SevenNet-0 (machine-learned potential) predicts that Si8 Ti3 W1 (space group Amm2, no. 38) has a unit cell volume of 344.0 Å³ and a number of formula units Z of 2.

DFT-r2SCAN predicts that KInSb4 (space group Fdd2) has a unit cell volume of 1666 Å³ and a number of atoms in the cell of 48.